Calculated properties

## orthorhombic VWN [Imma]
GGA-PBEsol results
lowest optical phonon at the zone centre (negative if imaginary): 139.7 cm⁻¹
electron-phonon coupling constant λ: 0.422
electrons' mean free path at 300 K: 5.068 nm

## trigonal Sc4Ni2Cu3 [P-3m1]
r²SCAN results
states at the Fermi level: 0.63 per eV per atom

## tetragonal La2MgNi4Ge3 [P-4m2]
r²SCAN results
volume: 17.4 Å³/atom

## rhombohedral SnTcF6 [R-3]
r²SCAN results
field gradient Vzz (F): 11.7 ×10²¹ V/m²
field gradient's asymmetry (F): 0.19